Calculated properties

- KCu3Te2 (C2/m): r2SCAN unit-cell volume (Z = 4) 565.2 Å³
- Sr2TiRuO6 (Fm-3m, no. 225): HSE03 unit-cell volume 475.3 Å³, number of atoms in the cell 40
- Cu2HgSe3 (R3m, no. 160): r2SCAN+rVV10 unit-cell volume (hexagonal axes, Z = 3) 405.9 Å³
- In2SbAlAs4 (P3m1, no. 156): PBEsol unit-cell volume 220.5 Å³, number of atoms in the cell 8, volume per atom 27.56 Å³
- NaPdH (P4/mmm, no. 123): r2SCAN unit-cell volume (Z = 1) 37.32 Å³
- Pt3Cu2 (P4/m, no. 83): MACE-MPA-0 (machine-learned potential) unit-cell volume (Z = 2) 142.4 Å³
- L12 MnZn3 (Pm-3m): PET-OMat-S (machine-learned potential) (remark: not the ground state) unit-cell volume 51.74 Å³, number of atoms in the cell 4
- BiAlPAs (R3m, no. 160): PET-OMat-S (machine-learned potential) unit-cell volume (hexagonal axes) 670.3 Å³, number of formula units Z 6, volume per atom 27.93 Å³
- B3N2As (P3m1, no. 156): PBEsol unit-cell volume 48.88 Å³, number of atoms in the cell 6
- Pb4GeTe5 (R-3m): PET-OMat-S (machine-learned potential) unit-cell volume (hexagonal axes) 1011 Å³, number of formula units Z 3
- PMCA Cu2ZnGeSe4: HSEsol unit-cell volume (8 atoms) 170.3 Å³
- Mg3Sr (Fm-3m, no. 225): MACE-MPA-0 (machine-learned potential) unit-cell volume 450.9 Å³, number of atoms in the cell 16
- Hg2GeSe4 (I-4, no. 82): r2SCAN+rVV10 unit-cell volume 369.6 Å³, number of atoms in the cell 14
- CmBr3 (Cmcm, no. 63): r2SCAN+rVV10 unit-cell volume (16 atoms) 467.5 Å³
- CaPdZnGe2 (I-4m2, no. 119): r2SCAN unit-cell volume (Z = 2) 185.9 Å³
- SnPb3CGe3 (Cm, no. 8): r2SCAN unit-cell volume (Z = 2) 437.2 Å³
- Ir2ZnAl (Fm-3m): HSEsol unit-cell volume 210.1 Å³, number of atoms in the cell 16
- ordered Cs0.2K0.8Cl (I4/mmm, no. 139): r2SCAN+rVV10 unit-cell volume 661.4 Å³, number of atoms in the cell 20
- Ti2PtGe2 (C2/m, no. 12): r2SCAN unit-cell volume 324.0 Å³, number of formula units Z 4
- Li2GaAlGe2 (P-4m2, no. 115): PET-OMat-S (machine-learned potential) unit-cell volume 109.5 Å³, number of formula units Z 1
- argutite (GeO2): LDA unit-cell volume 56.36 Å³, number of formula units Z 2
- ZrWMo2S8 (Pmm2): optB88-vdW unit-cell volume (12 atoms) 232.2 Å³
- TaNbGe4 (C2/m): r2SCAN unit-cell volume 194.1 Å³, number of atoms in the cell 12
- SrCaNb2O6 (P4/mmm, no. 123): MACE-MPA-0 (machine-learned potential) unit-cell volume 133.7 Å³, number of atoms in the cell 10